Calculated properties

## FeNbS5 (P21/m), at 300 K
r2SCAN+rVV10 results
remark: metallic, and in good metals electrons carry most of the heat; the lattice part leaves out scattering by electrons, so may be too high
lattice thermal conductivity along the a axis within a single 100 nm grain: 1.2 W/(m K)
lattice contribution to the thermal conductivity along b within one grain of size 100 nm: 8.1 W/(m K)
phonon thermal conductivity in the c direction inside one 100 nm grain: 1.3 W/(m K)

## orthorhombic Mn1 O4 V1 (Imma, no. 74), T/K = 600
r2SCAN+U results
lattice thermal conductivity along the a axis within a single 100 nm grain: 7.5 W/(m K)
lattice contribution to the thermal conductivity along b within one grain of size 100 nm: 5.6 W/(m K)
phonon thermal conductivity in the c direction inside one 100 nm grain: 1.7 W/(m K)

## orthorhombic As1 Ge1 S1 (Pnna, no. 52), T/K = 600
r2SCAN+rVV10 results
lattice thermal conductivity along the a axis within a single 100 nm grain: 2.3 W/(m K)
lattice contribution to the thermal conductivity along b within one grain of size 100 nm: 2.4 W/(m K)
phonon thermal conductivity in the c direction inside one 100 nm grain: 0.34 W/(m K)

## orthorhombic Bi1 Cu2 O6 P1 (Pnma, no. 62), T/K = 600
DFT-r2SCAN results
lattice thermal conductivity along the a axis within a single 100 nm grain: 0.77 W/(m K)
lattice contribution to the thermal conductivity along b within one grain of size 100 nm: 2.3 W/(m K)
phonon thermal conductivity in the c direction inside one 100 nm grain: 1.1 W/(m K)

## monoclinic As1 In3 S3 (Cm, no. 8), T/K = 300
r2SCAN+rVV10 results
lattice thermal conductivity along the a axis within a single 100 nm grain: 1.5 W/(m K)
lattice contribution to the thermal conductivity along b within one grain of size 100 nm: 2.7 W/(m K)
phonon thermal conductivity in the c direction inside one 100 nm grain: 1.1 W/(m K)

## rhombohedral Ca1 F6 Ge1 (R-3, no. 148), T/K = 300
DFT-r2SCAN results
lattice thermal conductivity along the a axis within a single 100 nm grain: 1.4 W/(m K)
lattice contribution to the thermal conductivity along b within one grain of size 100 nm: 1.4 W/(m K)
phonon thermal conductivity in the c direction inside one 100 nm grain: 1.8 W/(m K)

## ZnBeTe2 (I-42d), at 600 K
r2SCAN+rVV10 results
lattice thermal conductivity along the a axis within a single 100 nm grain: 4.0 W/(m K)
lattice contribution to the thermal conductivity along b within one grain of size 100 nm: 4.0 W/(m K)
phonon thermal conductivity in the c direction inside one 100 nm grain: 3.4 W/(m K)

## trigonal Ba3 O9 Ta2 V1 (P-3m1, no. 164), T/K = 600
r2SCAN+U results
lattice thermal conductivity along the a axis within a single 100 nm grain: 3.1 W/(m K)
lattice contribution to the thermal conductivity along b within one grain of size 100 nm: 3.1 W/(m K)
phonon thermal conductivity in the c direction inside one 100 nm grain: 2.6 W/(m K)

## monoclinic Li1 Lu1 O8 W2 (P2/c, no. 13), T/K = 600
DFT-r2SCAN results
lattice thermal conductivity along the a axis within a single 100 nm grain: 1.8 W/(m K)
lattice contribution to the thermal conductivity along b within one grain of size 100 nm: 1.1 W/(m K)
phonon thermal conductivity in the c direction inside one 100 nm grain: 1.5 W/(m K)

## trigonal Bi4 Sn1 Te7 (P-3m1, no. 164), T/K = 300
r2SCAN+rVV10 results
lattice thermal conductivity along the a axis within a single 100 nm grain: 1.3 W/(m K)
lattice contribution to the thermal conductivity along b within one grain of size 100 nm: 1.3 W/(m K)
phonon thermal conductivity in the c direction inside one 100 nm grain: 0.37 W/(m K)

## β-GaS (P63/mmc), at 300 K
r2SCAN+rVV10 results
lattice thermal conductivity along the a axis within a single 100 nm grain: 18 W/(m K)
lattice contribution to the thermal conductivity along b within one grain of size 100 nm: 18 W/(m K)
phonon thermal conductivity in the c direction inside one 100 nm grain: 1.1 W/(m K)

## LaPO4 (P21/c), at 300 K
DFT-r2SCAN results
lattice thermal conductivity along the a axis within a single 100 nm grain: 3.3 W/(m K)
lattice contribution to the thermal conductivity along b within one grain of size 100 nm: 2.4 W/(m K)
phonon thermal conductivity in the c direction inside one 100 nm grain: 2.9 W/(m K)